TiPt2 (Immm, orthorhombic), (013) surface by r2SCAN → surface formation energy 1.98 J/m2
Fe3Co2Ni (P3m1), (11-20) surface, 3.7 Å film by HISS (remark: not the ground state; doubtful: it includes the strain energy of another functional's geometry) → surface formation energy 1.47 J/m2
Sr4Zn4Ge19 (I-43m, cubic), (100) surface by r2SCAN (remark: may be polar) → surface formation energy 0.81 J/m2
Ba3Ga4Si2 (C2/m, monoclinic), (001) surface, Ga-terminated, with Ba and Si beneath by r2SCAN → surface formation energy 0.64 J/m2
AgInSiSe4 (I-4), (112) surface by r2SCAN+rVV10 → surface formation energy 0.58 J/m2
YPt4Ag (F-43m, cubic), (211) surface by r2SCAN+rVV10 → surface formation energy 2.02 J/m2
Cd2In2O5 (R3m, rhombohedral), (11-20) surface, 3.5 Å slab by r2SCAN+D3(BJ) (remark: doubtful: it includes the strain energy of another functional's geometry) → surface formation energy 0.96 J/m2
Ta3Si2 (P4/mbm, tetragonal), (111) surface by r2SCAN+rVV10 → surface formation energy 2.58 J/m2
Fe2Ni7 (P-31m, trigonal), (2-1-11) surface by r2SCAN → surface formation energy 2.12 J/m2
Ti8AlC4 (I4/m, tetragonal), (310) surface by r2SCAN → surface formation energy 2.21 J/m2
MoN9 (I4/m, tetragonal), (210) surface by r2SCAN → surface formation energy 0.03 J/m2
Nb5MoBiSb (Pmm2, orthorhombic), (211) surface by r2SCAN → surface formation energy 1.97 J/m2
MgPb4S4Se (C2/m, monoclinic), (110) surface, 11.6 Å slab by HSE06 → surface formation energy 0.35 J/m2
Cd4SeS3 (P-43m, cubic), (210) surface by r2SCAN → surface formation energy 0.69 J/m2
Nb4CoSi (P4/mcc, tetragonal), (112) surface, nonmagnetic calculation by PBEsol → surface formation energy 2.70 J/m2
PrNiRhAs2 (P4/nmm), (102) surface by r2SCAN → surface formation energy 1.14 J/m2
WMn3B4 (Pm), (011) surface by r2SCAN → surface formation energy 2.87 J/m2
orthorhombic SiSe2 (Ibam), (130) surface by r2SCAN+rVV10 → surface formation energy 0.13 J/m2
Ba5Bi3 (P63/mcm), (0001) surface, ending in half a plane of Ba over Ba3Bi3 by r2SCAN+rVV10 → surface formation energy 0.50 J/m2
MgCdTeS (R3m), (01-18) surface by r2SCAN+rVV10 → surface formation energy 0.40 J/m2
La2NiP2 (P63/mmc), (10-13) surface, no spin by r2SCAN → surface formation energy 1.07 J/m2
SrRuP (P4/nmm, tetragonal), (100) surface, 4.0 Å slab by HSE06 (remark: doubtful: it includes the strain energy of another functional's geometry) → surface formation energy 1.20 J/m2
Sr4SbAsO (I4mm), (103) surface by r2SCAN+rVV10 (remark: may be polar) → surface formation energy 0.94 J/m2
Fe4Pt5Ni4 (I4/m), (101) surface, 6.9 Å film by PET-OMat-S (machine-learned potential) → surface formation energy 2.37 J/m2